Simulation summary

Crystal, Method, Interfacial energy per unit area (γ_int) [J/m2]
ZnO(0001) with an IrSi overlayer, DFT-r2SCAN, 1.12
4H-SiC(0001) with a Ti3Pt5 overlayer, DFT-r2SCAN, 1.63
HfGe on AlGaAs2(110), DFT-r2SCAN, 0.32
ZnSe(001) with a Lu overlayer, DFT-r2SCAN, -2.99
"RhSi on Si(111), with segregated Mg", DFT-r2SCAN, 0.71
NbRh on GaSb(001), DFT-r2SCAN, 0.45
GaSb(100) with a PtGe2 overlayer, DFT-r2SCAN, 0.373
"Si(100) with a ZrSi2 overlayer, with segregated B", DFT-r2SCAN, 1.06
AlGaN2(0001) with a HfB2 overlayer, DFT-r2SCAN, 0.09
Ga2AsSb(110) with an Os overlayer, DFT-r2SCAN, 1.40
H-terminated diamond(100) with a CuSe2 overlayer, DFT-r2SCAN, 0.34
CdZnTe2(001) with a Tb overlayer, DFT-r2SCAN, -2.04
Si(100) with a VP4 overlayer, DFT-r2SCAN, 1.08
Ti3Au on F-terminated diamond(001), DFT-r2SCAN, -2.17
ZnO(10-10) with a Ni3Si overlayer, DFT-r2SCAN, 1.09
"Si(100) with a Cr3Si overlayer, with segregated B", DFT-r2SCAN, 1.75
ZnO(0001) with a VH2 overlayer, DFT-r2SCAN, -0.88
CdZnTe2(110) with a Tm overlayer, DFT-r2SCAN, -2.08
"Si(111) with a BaSi overlayer, with segregated Se", DFT-r2SCAN, -0.23
ScRu on BeTe(001), DFT-r2SCAN, -0.30
Ru on CdSe(10-10), DFT-r2SCAN, 1.52
Si(100) with a WRh3 overlayer, DFT-r2SCAN, -0.79
Nb5Si3 on SiGe(001), DFT-r2SCAN, 1.48
diamond(100) with a TiSi overlayer, DFT-r2SCAN, 2.94